DFT results

[DFT-r2SCAN] monoclinic Cu2CdC4N4 in C2/m, No. 12: mass density = 3.09 g/cc, energy above the lowest-energy combination of other phases = 315 meV/atom, E_coh per atom = 5.01 eV/atom
[r2SCAN+rVV10] cubic AuScSi in F-43m, No. 216: bulk modulus B_0 = 120 GPa
[DFT-r2SCAN] Cs2LiScCl6 in Fm-3m: electronic contribution to the dielectric constant = 3.03
[PET-OMAD-S (machine-learned potential)] hexagonal Ag2TaTi in P-6m2, No. 187: mean atomic volume = 16.7 A^3/atom
[r2SCAN+rVV10] KCeAuS3 in Cmcm: net magnetic moment μ = 0.00 μB per atom
[DFT-PBEsol] tetragonal ordered Zn0.5Cd0.5Te in P-4m2, No. 115 (remark: without LO-TO splitting): ω_max(Γ) = 173 cm^-1
[DFT-r2SCAN] trigonal EuLaNaH6 in P3, No. 143: ΔE_f = -0.59 eV/atom
[DFT (LDA)] tetragonal PtPd4Fe3 in I4/mmm, No. 139, same cell size and shape as Fe3Co4Pt: nearest-neighbor distance averaged over all atoms = 2.411 Å, average nearest-neighbor distance at the 13-coordinate Pd site = 2.556 Å